Simulation summary

| formula | symmetry | functional | average static dielectric constant | average polar phonon energy [meV] | mean energy of the phonon modes ⟨Eph⟩ [meV] | expt. |
|---|---|---|---|---|---|---|
| ScGa7N8 | Cm | r2SCAN meta-GGA | 10.3 | 91 | 52 | - |
| chalcopyrite CdGeP2 | I-42d | r2SCAN meta-GGA | 13.2 | 38 | 27 | static permittivity 12.02 (chalcopyrite) |